Calculated properties

With PET-MAD-S 1.6 (machine-learned potential), we obtain for cubic AuF₆Na₂Y (Fm-3m) a volume of the conventional unit cell of 760.0 Å³, a number of formula units Z of 4 and a volume per atom of 19.00 Å³. With PET-OMat-S (machine-learned potential), we obtain for orthorhombic Co₂Ni₃ (Immm) a conventional cell volume of 107.9 Å³ and a number of atoms in the cell of 10. With r²SCAN, we obtain for hexagonal BaPtO₃ (barium platinate) (P6₃/mmc) a volume of the conventional unit cell (Z = 6) of 421.5 Å³ and a volume per atom of 14.05 Å³. Calculations on NiCo3Si4 (R3) with PET-OMat-S (machine-learned potential) yield a cell volume (hexagonal axes, 24 atoms) of 262.9 Å³. With HSE06, we obtain for cubic HgK₂Se (Fm-3m) a cell volume V (16 atoms) of 518.2 Å³ and a volume per atom of 32.39 Å³. Calculations on CdTe (cadmium(II) telluride) with r²SCAN yield a cell volume of 282.0 Å³ and a number of atoms in the cell of 8. Calculations on monoclinic CGe₃Sn (Cm) with r²SCAN yield a cell volume V of 398.2 Å³ and a number of atoms in the cell of 20. With PET-OMAD-S (machine-learned potential), we obtain for hexagonal GaSiV₂ (P6₃/mmc) a conventional cell volume (8 atoms) of 117.3 Å³ and a volume per atom of 14.66 Å³. Calculations on tetragonal AlN₅Sc₄ (I4/m) with MS1 yield a volume of the conventional unit cell of 220.2 Å³ and a number of formula units Z of 2. With r2SCAN+U, we obtain for trigonal CoF₆Mg (P-31c) a cell volume V (Z = 2) of 172.6 Å³ and a volume per atom of 10.79 Å³. With LDA, we obtain for monoclinic Pb₄Se₃Te₃Zn₂ (Cm) a volume of the conventional unit cell of 685.1 Å³, a number of formula units Z of 2 and a volume per atom of 28.55 Å³. Calculations on monoclinic ordered CuS₀.₅Te₀.₅ (Cm) with PBEsol yield a conventional cell volume of 160.9 Å³, a number of atoms in the cell of 8 and a volume per atom of 20.11 Å³.